Calculated properties

At the AM05 level, WAl3 (P4/mmm) shows an average volume per atom of 15.4 A^3/atom.

At the G0W0+BSE level, hexagonal beryllia (P6_3/m) shows a binding energy of the lowest Q = 0 exciton of 0.937 eV, a lowest bright exciton energy of 8.657 eV and an index of refraction n at a wavelength of 589 nm accounting for electron-hole attraction of 1.597. When BeO (bromellite (wurtzite type), P63mc) is measured, the refractive index is 1.719 (at 589 nm). When BeO (wurtzite, P63mc) is measured, the exciton binding energy is 175 meV.

According to r2SCAN+rVV10, Ce4GePo3 (I4/mmm) has an electronic density of states N(E_F) with SO coupling of 1.12 per eV per atom.

At the r2SCAN+rVV10 with HSE06 band edges level, an Al-site vacancy (V_Al) in monoclinic Al2 As3 In1 (Cc) (4a (0.0, 0.25, 0.5), allowed μ_i giving the lowest defect ΔH_f) (remark: further charges may be stable) shows a midgap formation energy of 2.74 eV.

According to HSE, monoclinic Cl8 Fe2 Pd1 (C2/m) has a calculated smallest direct band-gap energy E_g,dir of 2.87 eV.

According to r²SCAN, orthorhombic Al1 In5 P5 Sb1 (Pmm2) has a calculated minimum direct band gap of 0.672 eV.

According to r2SCAN+rVV10, monoclinic K2 Se4 Sn1 Zr1 (P2/m) has a rigidity modulus of 26.3 GPa, a tensile modulus of 64.9 GPa, a transverse contraction ratio of 0.23, a ρ of 4.51 g/cm^3, a bulk modulus under hydrostatic loading of 40.2 GPa and an elastic anisotropy (universal index) of 0.81.

At the r2SCAN+rVV10 level, Rb2Ga2P2S9 (Pmn21) shows an electron band mass of 1.50 m_e.

According to GGA-PBEsol, orthorhombic Mg2 Se2 Si1 Te2 (Fmm2) has an incompressibility of 26 GPa.

According to MACE-MPA-0 (machine-learned potential), monoclinic ordered Mg0.5Hg0.5S (Cm) has a lowest optical-branch frequency at the BZ center (negative for an imaginary mode) of 27.71 cm⁻¹.

According to PET-OMat-S (machine-learned potential), tetragonal Co4 Fe1 Sc5 (P4/mmm) has a lowest optical-branch frequency at the BZ center (negative for an imaginary mode) of 59.15 cm⁻¹.

At the Boltzmann equation in PET-MAD, on a structure that the potential relaxed and DFT didn't level, Cs2AuIn3Te6 (C2/c) (temperature: 300) shows a phonon ⟨Γ/ω⟩ at 300 K (MLIP, BTE) of 37.22 %.